According to SevenNet-l3i5 (machine-learned potential), orthorhombic Ti4GeC2S (Amm2) has a unit-cell volume (16 atoms) of 206.9 Å³.

According to r2SCAN+rVV10, chalcopyrite magnesium silicon diphosphide (I-42d) has a unit cell volume (16 atoms) of 331.7 Å³ and a volume per atom of 20.73 Å³.

At the rev-vdW-DF2 level, hexagonal ReMoSe4 (P-6m2) shows a cell volume (6 atoms) of 121.6 Å³.

At the DFT-PBEsol level, trigonal PbGaPt4Y2 (P-3m1) shows a cell volume of 155.9 Å³ and a number of formula units Z of 1.

According to DFT-r2SCAN, tetragonal FeNi3 (P4/mmm) has a unit cell volume of 43.33 Å³ and a number of formula units Z of 1.

According to PET-OMat-S (machine-learned potential), cubic Pd4N (Pm-3m) has a unit cell volume (5 atoms) of 69.91 Å³ and a volume per atom of 13.98 Å³.

At the r2SCAN+rVV10 level, triclinic C14H8N6S2 (P-1) shows a unit cell volume (Z = 2) of 640.2 Å³.

At the PBE+D3 level, tetragonal Ga3CuLa (I-4m2) shows a volume of the conventional unit cell (10 atoms) of 189.8 Å³ and a volume per atom of 18.98 Å³.